AlCrWO6 (P-31c)
functional: r²SCAN+U
mean Bader effective charge QB of Al: 2.59 e
mean Bader effective charge QB of Cr: 1.98 e
mean Bader effective charge QB of W: 3.21 e
mean Bader effective charge QB of O: -1.30 e